Within r²SCAN+U+rVV10, Mn2RhO6 [P-31m] is found to have a ΔE_f of -1.4 eV/atom.
Within r²SCAN+rVV10, NaBiPaS4 [Imma, orthorhombic] is found to have an electron density-of-states effective mass of 6.4 m_e, a conduction-band effective DOS at 300 K of 4.1e+20 per cm³, a separation between the lowest conduction band and the next one of the same spin of 0.00 eV, a DOS effective mass m*_DOS (holes) of 25 m_e, an effective valence band density of states (300 K) of 3.2e+21 per cm³ and a splitting between the top valence band and the next same-spin band of 0.00 eV.